First-principles data

| Crystal | Symmetry | Theory | Remark | Result |
|---|---|---|---|---|
| TlLa5S4 | I4/m | DFT-r2SCAN | - | cell volume 550.0 Å³; number of atoms in the cell 20; volume per atom 27.50 Å³ |
| Cu2GeO3 | Pmmn | r2SCAN+U+rVV10 | - | volume of the conventional unit cell (Z = 2) 134.5 Å³; volume per atom 11.21 Å³ |
| Cr4BC | P4/mbm | SG4 | - | cell volume 213.8 Å³; number of atoms in the cell 24 |
| BiPtDy | F-43m | CHGNet 0.3.0 (machine-learned potential) | not the ground state | volume of the unit cell (Z = 4) 307.6 Å³ |